First-principles data

| formula | symmetry | method | result |
|---|---|---|---|
| In₄Ba₅Po₄S₇ | Imm2, #44 | r²SCAN+rVV10 | unit cell volume 1297 Å³; number of formula units Z 2 |
| ordered AlP₀.₅As₀.₅ | P4̄m2, #115 | SevenNet-0 (machine-learned potential) | unit cell volume 88.44 Å³; number of atoms in the cell 4 |
| CoNi5 | Cmmm | MEAM (force field) | unit cell volume 131.6 Å³; number of formula units Z 2 |
| Sc₃Te₂Se₂ | C2/m, #12 | r²SCAN+rVV10 | unit cell volume (Z = 2) 350.4 Å³ |